{"compound": "PtNi3GeSi3", "space_group": "Pm", "method": "rVV10", "unit-cell volume [Å³]": 110.5, "number of formula units Z": 1}
{"compound": "Zn2Cd3Te4Se", "space_group": "Cm", "method": "Stillinger-Weber (force field)", "unit-cell volume [Å³]": 606.2, "number of atoms in the cell": 20, "volume per atom [Å³]": 30.31}